crystal; symmetry; case; theory; remark; result
BiPS4; Ibca; Fe on Bi's site, site 8e at 0 0.25 0.11, in the growth that favours it most; r2SCAN+rVV10 with HSE06 band edges; further charges may be stable; "formation energy E_f of the defect with charge +3 for a Fermi level at the top of the valence band -1.49 eV; formation energy E_f of the defect with charge +2 for a Fermi level at the top of the valence band -0.85 eV; formation energy E_f of the defect with charge +1 for a Fermi level at the top of the valence band 0.58 eV; formation energy E_f of the defect with charge 0 for a Fermi level at the top of the valence band 1.08 eV; formation energy E_f of the defect with charge -1 for a Fermi level at the top of the valence band 2.44 eV; formation energy E_f of the defect with charge -2 for a Fermi level at the top of the valence band 4.86 eV"
Ca6Ti3Ta5N14; R-3m, rhombohedral; -; r2SCAN; -; "shear modulus 161 GPa; elastic modulus 389 GPa"
Ta5Ge3B; P6_3/mcm, hexagonal; -; r2SCAN+rVV10; -; "shear modulus 128 GPa; elastic modulus 322 GPa"
Zr2Mn; C2/m, monoclinic; -; r2SCAN; -; "shortest Mn–Mn distance 2.76 angstrom; Zr–Mn nearest-neighbor distance 2.83 angstrom"
zinc orthovanadate; C2/c, monoclinic; -; r2SCAN; -; ε(0) 11.1
FeCo4; I4/m, tetragonal; -; r2SCAN; -; "magnetic moment on the iron atom 2.99 μ_B; magnetic moment on the cobalt atom 2.03 μ_B"
Ca3La2Fe2Nb2As2N6S; I4/mmm; double counting: fixed, bands: r2scan, kelvin: 600; r2SCAN+DMFT at 600 K with a fixed double counting; -; magnetic-ion share of the DMFT DOS at the gap edge where that share is smaller (0 if gapless or if a wide band sets the gap) 0.00 %
BaSr3Ti4O12; P4/mmm, tetragonal; -; r2SCAN; -; "mh* (ab plane) 1.9 m0; mh* along c 2.4 m0"